Simulation summary

monoclinic diboron trisulfide; DFT-PBEsol; heat of formation: -0.4 eV/atom; vs measured: formation enthalpy -60.3 kcal/mol (298.15 K, crystalline)